First-principles data

LiGdP₄O₁₂ in C2/c, at 300 kelvin by r2SCAN → 50% thermal conductivity accumulation frequency at 100 nm grain size 62 cm-1, 90% thermal conductivity accumulation frequency at 100 nm grain size 328 cm-1
Sr₅Si₂P₆ in Pbam, at 600 kelvin by r2SCAN+rVV10 → 50% thermal conductivity accumulation frequency at 100 nm grain size 68 cm-1, 90% thermal conductivity accumulation frequency at 100 nm grain size 203 cm-1
Sm₃WO₆(BO₃) in P6₃, at 300 kelvin by r2SCAN → 50% thermal conductivity accumulation frequency at 100 nm grain size 55 cm-1, 90% thermal conductivity accumulation frequency at 100 nm grain size 176 cm-1
Sr₆Te₃Se₂S in C2/m, at 600 kelvin by r2SCAN+rVV10 → 50% thermal conductivity accumulation frequency at 100 nm grain size 56 cm-1, 90% thermal conductivity accumulation frequency at 100 nm grain size 108 cm-1
CsTmCoS3 in Cmcm, at 300 K by r2SCAN+rVV10 → 50% thermal conductivity accumulation frequency at 100 nm grain size 62 cm-1, 90% thermal conductivity accumulation frequency at 100 nm grain size 130 cm-1
LuCu2O4 in C2/c, at 300 K by r2SCAN → 50% thermal conductivity accumulation frequency at 100 nm grain size 78 cm-1, 90% thermal conductivity accumulation frequency at 100 nm grain size 248 cm-1
yttrium silver selenide Y₅AgSe₈ in F4̄3m, at 300 kelvin by r2SCAN+rVV10 → 50% thermal conductivity accumulation frequency at 100 nm grain size 34 cm-1, 90% thermal conductivity accumulation frequency at 100 nm grain size 110 cm-1
ilmenite NaBiO3 in R-3, at 300 K by r2SCAN → 50% thermal conductivity accumulation frequency at 100 nm grain size 61 cm-1, 90% thermal conductivity accumulation frequency at 100 nm grain size 180 cm-1
gadolinium molybdenum oxide Gd₆MoO₁₂ in R3̄, at 300 kelvin by r2SCAN → 50% thermal conductivity accumulation frequency at 100 nm grain size 58 cm-1, 90% thermal conductivity accumulation frequency at 100 nm grain size 210 cm-1
Tm₂O₂S in P3̄m1, at 600 kelvin by r2SCAN → 50% thermal conductivity accumulation frequency at 100 nm grain size 88 cm-1, 90% thermal conductivity accumulation frequency at 100 nm grain size 187 cm-1
Ba₃Nb₂O₂(PO₄)₄ in P1̄, at 300 kelvin by r2SCAN → 50% thermal conductivity accumulation frequency at 100 nm grain size 60 cm-1, 90% thermal conductivity accumulation frequency at 100 nm grain size 389 cm-1
NiCoGaO4 in P4122, at 300 K by r2SCAN+U → 50% thermal conductivity accumulation frequency at 100 nm grain size 117 cm-1, 90% thermal conductivity accumulation frequency at 100 nm grain size 223 cm-1
tungsten molybdenum fluoride WMoF₆ in R3̄, at 600 kelvin by r2SCAN+U → 50% thermal conductivity accumulation frequency at 100 nm grain size 57 cm-1, 90% thermal conductivity accumulation frequency at 100 nm grain size 155 cm-1
α-BeI₂, at 300 kelvin by r2SCAN+rVV10 → 50% thermal conductivity accumulation frequency at 100 nm grain size 61 cm-1, 90% thermal conductivity accumulation frequency at 100 nm grain size 398 cm-1
Ga₂TaSbO₈ in Cmmm, at 600 kelvin by r2SCAN → 50% thermal conductivity accumulation frequency at 100 nm grain size 119 cm-1, 90% thermal conductivity accumulation frequency at 100 nm grain size 308 cm-1
chromium vanadium selenide Cr₂VSe₄ in C2/m, at 600 kelvin by r2SCAN → 50% thermal conductivity accumulation frequency at 100 nm grain size 75 cm-1, 90% thermal conductivity accumulation frequency at 100 nm grain size 147 cm-1
CaLaMgAl₂Si₃O₁₂(OH) in P2₁/m, at 600 kelvin by r2SCAN → 50% thermal conductivity accumulation frequency at 100 nm grain size 98 cm-1, 90% thermal conductivity accumulation frequency at 100 nm grain size 492 cm-1
Cd₂FeGeO₄ in P1, at 300 kelvin by r2SCAN+U → 50% thermal conductivity accumulation frequency at 100 nm grain size 46 cm-1, 90% thermal conductivity accumulation frequency at 100 nm grain size 187 cm-1
strontium arsenide SrAs in P6̄2m, at 300 kelvin by r2SCAN+rVV10 → 50% thermal conductivity accumulation frequency at 100 nm grain size 71 cm-1, 90% thermal conductivity accumulation frequency at 100 nm grain size 127 cm-1
Lu2Co(SO4)2(TeO3)2 in P-1, at 600 K by r2SCAN+U → 50% thermal conductivity accumulation frequency at 100 nm grain size 42 cm-1, 90% thermal conductivity accumulation frequency at 100 nm grain size 233 cm-1
samarium rhodium oxide SmRhO₃ in Pnma, at 600 kelvin by r2SCAN → 50% thermal conductivity accumulation frequency at 100 nm grain size 82 cm-1, 90% thermal conductivity accumulation frequency at 100 nm grain size 310 cm-1
BiSb₃Se₆ in P2₁/m, at 300 kelvin by r2SCAN+rVV10 → 50% thermal conductivity accumulation frequency at 100 nm grain size 37 cm-1, 90% thermal conductivity accumulation frequency at 100 nm grain size 106 cm-1
LiCaSb in Pnma, at 300 K by r2SCAN → 50% thermal conductivity accumulation frequency at 100 nm grain size 64 cm-1, 90% thermal conductivity accumulation frequency at 100 nm grain size 111 cm-1
bismuth nickel oxide BiNiO₃ in R3, at 300 kelvin by r2SCAN+U → 50% thermal conductivity accumulation frequency at 100 nm grain size 58 cm-1, 90% thermal conductivity accumulation frequency at 100 nm grain size 133 cm-1